Calculated properties

We ran r²SCAN on Bi2ZrO5 [Cmc21] and found that its conventional cell volume (Z = 4) is 533.7 Å³ and its volume per atom is 16.68 Å³.